Ba2CaTaO6 (C2/m, monoclinic) / DFT (r2SCAN) / maximum ρλ over the transport axes: 49.4 ×10⁻¹⁶ Ω m² / degree of transport spin polarisation: -100 %